| formula | space group | system | functional | remark | result |
|---|---|---|---|---|---|
| glassy Nb$_2$O$_5$-doped TiO$_2$ (6.4 mol% Nb$_2$O$_5$) | - | - | r2SCAN+rVV10 | a learned potential made the glass | density 4.005 g/cm³; Young's modulus 106.615 GPa; mean coordination of the cations 5.556; mean bond length 1.935 Å; formation energy -3.225 eV/atom |
| V$_2$O$_5$ | No. 9 | O self-interstitial | DD-RSH-CAM | - | transition level above valence band (+3/+2) 1.22 eV; transition level below conduction band (+3/+2) 3.00 eV; transition level above valence band (+2/0) 2.93 eV; transition level below conduction band (+2/0) 1.29 eV; transition level above valence band (0/-2) 3.13 eV; transition level below conduction band (0/-2) 1.08 eV |